Computed values

Formula  Space group  System  Theory  Remark  Result
Ba3Zr2S7  I4/mmm  electrons  r2SCAN with spin–orbit coupling  The undoped crystal's own electrons and holes change the coefficient by 10 μV/K or more up to 10¹⁸ per cm³ at 900 K, and the second set's often at heavier doping and lower temperature too. Those values hang on the gap, and on giving electrons and holes the same relaxation time. r2SCAN usually makes a gap too narrow. HSE06 gives these bands a gap of 1.24 eV  Seebeck coefficient α for a doping density of 1e+18/cm³ at 300 K -431 μV/K; Seebeck coefficient α for a doping density of 1e+19/cm³ at 300 K -237 μV/K; Seebeck coefficient α for a doping density of 1e+20/cm³ at 300 K -82 μV/K
AgCu2TaS4  P-42m  electrons  r2SCAN with spin–orbit coupling  -  Seebeck coefficient α for a doping density of 1e+18/cm³ at 300 K -541 μV/K; Seebeck coefficient α for a doping density of 1e+19/cm³ at 300 K -344 μV/K; Seebeck coefficient α for a doping density of 1e+20/cm³ at 300 K -168 μV/K; Seebeck coefficient α for a doping density of 1e+21/cm³ at 300 K -86 μV/K
MgPdF6  No. 163  hole-type charge carriers  HSE06 with spin–orbit coupling  The holes are so heavy that they may hop rather than move in bands, which the calculation assumes  Seebeck coefficient α for a doping density of 1e+18/cm³ at 300 K 783 μV/K; Seebeck coefficient α for a doping density of 1e+19/cm³ at 300 K 585 μV/K; Seebeck coefficient α for a doping density of 1e+20/cm³ at 300 K 386 μV/K; Seebeck coefficient α for a doping density of 1e+21/cm³ at 300 K 189 μV/K
K2ZnSb(SH)S3  No. 2  electrons in the conduction band  HSE06 with spin–orbit coupling  -  Seebeck coefficient α for a doping density of 1e+18/cm³ at 300 K -534 μV/K; Seebeck coefficient α for a doping density of 1e+19/cm³ at 300 K -341 μV/K; Seebeck coefficient α for a doping density of 1e+20/cm³ at 300 K -182 μV/K; Seebeck coefficient α for a doping density of 1e+21/cm³ at 300 K -65 μV/K
K3Nb(O2)4  No. 121  hole-type charge carriers  r2SCAN with spin–orbit coupling  The holes are so heavy that they may hop rather than move in bands, which the calculation assumes  Seebeck coefficient α for a doping density of 1e+18/cm³ at 300 K 736 μV/K; Seebeck coefficient α for a doping density of 1e+19/cm³ at 300 K 538 μV/K; Seebeck coefficient α for a doping density of 1e+20/cm³ at 300 K 341 μV/K; Seebeck coefficient α for a doping density of 1e+21/cm³ at 300 K 150 μV/K
CaHgO2  No. 166  electrons in the conduction band  r2SCAN with spin–orbit coupling  -  Seebeck coefficient α for a doping density of 1e+18/cm³ at 300 K -609 μV/K; Seebeck coefficient α for a doping density of 1e+19/cm³ at 300 K -413 μV/K; Seebeck coefficient α for a doping density of 1e+20/cm³ at 300 K -227 μV/K; Seebeck coefficient α for a doping density of 1e+21/cm³ at 300 K -76 μV/K
GaAl4Sb5  No. 44  hole-type charge carriers  HSE06 with spin–orbit coupling  -  Seebeck coefficient α for a doping density of 1e+18/cm³ at 300 K 423 μV/K; Seebeck coefficient α for a doping density of 1e+19/cm³ at 300 K 232 μV/K; Seebeck coefficient α for a doping density of 1e+20/cm³ at 300 K 83 μV/K; Seebeck coefficient α for a doping density of 1e+21/cm³ at 300 K 25 μV/K
BaMgSnSb2  No. 36  electrons in the conduction band  HSE06 with spin–orbit coupling  -  Seebeck coefficient α for a doping density of 1e+18/cm³ at 300 K -2 μV/K; Seebeck coefficient α for a doping density of 1e+19/cm³ at 300 K -3 μV/K; Seebeck coefficient α for a doping density of 1e+20/cm³ at 300 K -5 μV/K; Seebeck coefficient α for a doping density of 1e+21/cm³ at 300 K -13 μV/K
RbBa4Sb3O  No. 140  hole-type charge carriers  r2SCAN with spin–orbit coupling  The undoped crystal's own electrons and holes change the coefficient by 10 μV/K or more up to 10¹⁸ per cm³ at 900 K, and the second set's often at heavier doping and lower temperature too. Those values hang on the gap, and on giving electrons and holes the same relaxation time. r2SCAN usually makes a gap too narrow. HSE06 gives these bands a gap of 1.51 eV  Seebeck coefficient α for a doping density of 1e+18/cm³ at 300 K 569 μV/K; Seebeck coefficient α for a doping density of 1e+19/cm³ at 300 K 372 μV/K; Seebeck coefficient α for a doping density of 1e+20/cm³ at 300 K 192 μV/K; Seebeck coefficient α for a doping density of 1e+21/cm³ at 300 K 60 μV/K
Mg4TeSe2S  No. 115  hole-type charge carriers  r2SCAN with spin–orbit coupling  -  Seebeck coefficient α for a doping density of 1e+18/cm³ at 300 K 657 μV/K; Seebeck coefficient α for a doping density of 1e+19/cm³ at 300 K 459 μV/K; Seebeck coefficient α for a doping density of 1e+20/cm³ at 300 K 263 μV/K; Seebeck coefficient α for a doping density of 1e+21/cm³ at 300 K 82 μV/K
MgCd3Te4  No. 38  electrons in the conduction band  HSE06 with spin–orbit coupling  -  Seebeck coefficient α for a doping density of 1e+18/cm³ at 300 K -228 μV/K; Seebeck coefficient α for a doping density of 1e+19/cm³ at 300 K -79 μV/K; Seebeck coefficient α for a doping density of 1e+20/cm³ at 300 K -22 μV/K
chalcopyrite NaPN2  No. 122  hole-type charge carriers  HSE06 with spin–orbit coupling  -  Seebeck coefficient α for a doping density of 1e+18/cm³ at 300 K 776 μV/K; Seebeck coefficient α for a doping density of 1e+19/cm³ at 300 K 577 μV/K; Seebeck coefficient α for a doping density of 1e+20/cm³ at 300 K 381 μV/K; Seebeck coefficient α for a doping density of 1e+21/cm³ at 300 K 194 μV/K